DFT results

Within r²SCAN, CuAl5Se8 (C2) is found to have a heat capacity at 50 K and constant volume of 99 J/(mol K), a heat capacity at 100 K and constant volume of 195 J/(mol K), a heat capacity at 200 K and constant volume of 284 J/(mol K), a heat capacity at 298 K and constant volume of 315 J/(mol K), a heat capacity at 600 K and constant volume of 340 J/(mol K) and a heat capacity at 1000 K and constant volume of 346 J/(mol K).
NiPtTe₁₀ (C2/m) (+2% (001) biaxial strain) was studied in PBEsol+DMFT, where its Sommerfeld coefficient equals 15.28 mJ/(mol K²).
MgTiTeO₆ (P4₂nm) was studied in r2SCAN+U, quasi-harmonic to first order, at constant pressure, with the electrons' part, if any, where its C_P (r²SCAN+U, T = 300 K) equals 162.0 J/(mol K).
Within r²SCAN, CsAuC₂ (P4/mmm) is found to have a S_vib at 50 K of 42.4 J/(mol K), a S_vib at 100 K of 75.6 J/(mol K), a S_vib at 200 K of 119.2 J/(mol K), a S_vib at 298 K of 149.6 J/(mol K), a S_vib at 600 K of 209.2 J/(mol K) and a S_vib at 1000 K of 256.4 J/(mol K).
Within r²SCAN, La₂RuSi (Amm2) is found to have a formation energy relative to the convex hull of 101 meV/atom, an atomisation energy per atom of 5.27 eV/atom, a density of states at the Fermi level of 0.55 per eV per atom, an unrenormalised electronic heat capacity coefficient of 5.16 mJ/(mol K²) and a ρ_calc of 6.70 g/cm3.
CrCo₈ (I4/mmm) was studied in PBEsol+DMFT, where its Sommerfeld coefficient equals 69.435 mJ/(mol K²).
Within r²SCAN, W₇Mo (Im3̄m) is found to have a S_vib at 50 K of 15.2 J/(mol K), a S_vib at 100 K of 74.4 J/(mol K), a S_vib at 200 K of 181.6 J/(mol K), a S_vib at 298 K of 254.4 J/(mol K), a S_vib at 600 K of 389.6 J/(mol K) and a S_vib at 1000 K of 491.2 J/(mol K).
SrMn₂As₂ (I4/mmm) was studied in r²SCAN, where its S_vib at 50 K equals 23.5 J/(mol K), its S_vib at 100 K equals 68.5 J/(mol K), its S_vib at 200 K equals 138.5 J/(mol K), its S_vib at 298 K equals 185.0 J/(mol K), its S_vib at 600 K equals 270.0 J/(mol K) and its S_vib at 1000 K equals 333.0 J/(mol K).